Computed values

SrAu2Zn3 in P6/mmm
functional: r2SCAN meta-GGA
states at the Fermi level per eV per atom of its element (Sr 4d): 0.64
states at the Fermi level per eV per atom of its element (Au 5d): 0.067
states at the Fermi level per eV per atom of its element (Zn 3d): 0.007

hexagonal LaCoZn in P-62m
functional: r2SCAN meta-GGA
resistivity times mean free path along worst axis: 32.5 ×10⁻¹⁶ Ω m²

orthorhombic LaRhGa2 in Cmcm
functional: r2SCAN meta-GGA
energy of formation: -0.81 eV per atom

monoclinic Ba2MgSi2O7
functional: r2SCAN meta-GGA
energy above hull: 0.0 meV/atom
cohesive energy: 6.14 eV/atom
density: 4.33 g/cm³
observed: Ba2MgSi2O7 (phase not stated): density 4.26 g/cm³ (Eu-doped)

rhombohedral Y6SeO12 in R-3, point defect S_O, Wyckoff site 18f, x = 0.04, y = 0.18, z = 0.89, chemical potentials fixed by the decomposition phases
functional: r2SCAN with HSE06 band edges
remark: further charges may be stable
formation energy with Fermi level in mid gap: 7.97 eV

hexagonal Y2Ru3Ga in P6_3/mmc
functional: r2SCAN meta-GGA
magnetisation: 0.24 T
spin polarisation at Fermi level: 6 %

tetragonal Nb4FeGe3 in I4/mcm
functional: r2SCAN meta-GGA
energy of formation: -0.46 eV per atom

orthorhombic K2CoSiO4 in Pca2_1
functional: r2SCAN+U
volume: 14.5 Å³ per atom